Computed values

- ZnNaAsO₄ [I4̄], -1% uniaxial strain parallel to [100]: DFT (PBEsol) εs 6.8